DFT results

Crystal; Space group; System; Theory; Result
Zn2Se3O8; C2/c; -; HSE; "calculated least direct gap 5.34 eV; calculated band gap with spin-orbit coupling 5.31 eV"
Cr2Ni9Al; P4/mmm; -; r²SCAN; "colour CIELAB (L*) 86; colour CIELAB (a*) -1; colour CIELAB (b*) 3; colour CIELAB (C*) 3"
RhPtZn6; Pmm2; -; r²SCAN; "states at Fermi level with spin-orbit coupling 0.30 per eV per atom; cohesive energy with spin-orbit coupling 2.78 eV/atom"
(001) Cu11As surface; P4/mmm; alternative termination; r²SCAN; surface energy 1.10 J/m2
Na2NiInO4; P2/m; -; r²SCAN+U; "field gradient Vzz (Ni) 3.89 ×10²¹ V/m²; field gradient's asymmetry (Ni) 0.42; quadrupole coupling size (Ni) 15.2 MHz; highest NQR line (Ni) 7.84 MHz; field gradient Vzz (In) -8.85 ×10²¹ V/m²; field gradient's asymmetry (In) 0.58"
NaBeP; P63/mmc; -; DD-r²SCANH; calculated band gap 2.54 eV
(011) Ti5CN4 surface; Immm; terminated by half a layer of Ti, with N, Ti, N, Ti and C beneath; r²SCAN; surface energy 2.25 J/m2
SrRuIrGa2; I-4m2; -; r²SCAN; states at Fermi level with spin-orbit coupling 0.62 per eV per atom